DFT results

γ-WO3 by DFT-HSE06 => calculated band gap 2.9 eV [experiment: band gap = 2.7 eV]
BiAsSe3 in R3m, #160, 2D form, N = 2 layers by DFT-HSE06 => surface electron affinity 4.9 eV